Crystal  Space group  Functional  Result
orthorhombic Sc6Pd3LiAg2  Immm  DFT-HSE06  cell volume 452.6 Å³; number of formula units Z 2
MgBe2Se3  Cc  DFT-r2SCAN  cell volume 478.1 Å³; number of formula units Z 4; volume per atom 19.92 Å³
rhombohedral CaLuS2  R-3m  DFT-PBEsol  cell volume (hexagonal axes, Z = 3) 242.2 Å³
hexagonal SnZnSeTe  P63mc  rVV10  cell volume 249.5 Å³; number of atoms in the cell 8